First-principles data

| compound | symmetry | system | experiment | functional | remark | result |
|---|---|---|---|---|---|---|
| LiNiVO4 | P4122 | - | - | r2SCAN+U | the magnetic order is undecided | net spin moment 0.00 μB per atom |
| 2H-CdI2 | - | two-dimensional (2D) nanosheet, 3 ML | - | PBE+D3(BJ) | - | VBM depth below vacuum 6.24 eV |
| CaTiGe3O9 | P-6c2 | - | - | r2SCAN+rVV10 | - | net spin moment 0.00 μB per atom |
| zinc-blende AlAs | F-43m | +0.5% uniaxial strain along [001] | unstrained AlAs (zincblende, F-43m): density = 3.76 g/cm³ | PBEsol | - | mass per unit volume 3.688 g/cc; mean nearest-neighbour (NN) spacing 2.461 Å; shortest bond length from Al to its first coordination sphere 2.461 Å; first-shell Al bond distance (max.) 2.461 Å; mean lateral strain ε_lat -0.165 % |
| Ti2CSe | P6_3/mmc | - | - | PBEsol | - | electrical resistivity at 300 K 18.0 micro-ohm cm |
| La3Br7 | Im-3m | - | - | r2SCAN+U | - | mass per unit volume 5.17 g/cc; N(EF) 0.242 per eV per atom |
| TiCd | P4/nmm | (001) biaxial strain, ε∥ = +3%, ε⊥ = 0 | - | PBEsol | - | in-plane ρλ product 14.27 10⁻¹⁶ Ω m²; out-of-plane (c-axis) ρλ product 18.32 10⁻¹⁶ Ω m²; average of the two in-plane principal stresses (tension taken as positive) 5.757 GPa |
| La3TiVN6 | I4mm | no spin | - | PBE | - | cell volume per atom 14.3 A^3/atom |